InSn in I41/amd by DFT (PBEsol) → volume of the conventional unit cell (8 atoms) 207.8 Å³
TaAl5 in P4/mmm by PET-MAD-S 1.6 (machine-learned potential) → volume of the conventional unit cell (Z = 1) 96.98 Å³, volume per atom 16.16 Å³
Ga2AlAs3 in P31m, no. 157 by HSE06 hybrid DFT → volume of the conventional unit cell (Z = 2) 275.3 Å³
InAl3P3As in Cm, no. 8 by DFT (PBEsol) → volume of the conventional unit cell (16 atoms) 355.8 Å³, volume per atom 22.24 Å³
Zr3Ni4Ge4 in Immm, no. 71 by DFT (PBEsol) → volume of the conventional unit cell (22 atoms) 323.9 Å³
CsMnAs in P4/nmm by r2SCAN+rVV10 → volume of the conventional unit cell (6 atoms) 169.1 Å³, volume per atom 28.19 Å³
TiSn2GeO8 in P-1, no. 2 by rigid-ion Morse (force field) → volume of the conventional unit cell 130.8 Å³, number of formula units Z 1
CdHgSSe in R3m, no. 160 by Stillinger-Weber (force field) → volume of the conventional unit cell (hexagonal axes) 316.4 Å³, number of formula units Z 3
Zn2SnGeAs4 in Aem2, no. 39 by PET-OMat-S (machine-learned potential) → volume of the conventional unit cell (32 atoms) 801.7 Å³, volume per atom 25.05 Å³
RbSiH5 in Ima2, no. 46 by r2SCAN meta-GGA → volume of the conventional unit cell (28 atoms) 378.0 Å³
Cd3Hg2Se4Te in Imm2, no. 44 by r2SCAN meta-GGA → volume of the conventional unit cell 606.1 Å³, number of formula units Z 2
Ba2GeBiAs in P2_1/m, no. 11 by r2SCAN+rVV10 → volume of the conventional unit cell (Z = 2) 362.7 Å³
ZnMnO2 in I-42m by r2SCAN+U → volume of the conventional unit cell (32 atoms) 401.3 Å³
Sr6MgHf(BO3)6 in R-3, no. 148 by r2SCAN meta-GGA → volume of the conventional unit cell (hexagonal axes) 1169 Å³, number of atoms in the cell 96
Zr4V4SiGe3 in I4mm, no. 107 by DFT (PBEsol) → volume of the conventional unit cell 391.6 Å³, number of atoms in the cell 24
BaB3C2N in Pmma by r2SCAN meta-GGA → volume of the conventional unit cell 184.1 Å³, number of atoms in the cell 14, volume per atom 13.15 Å³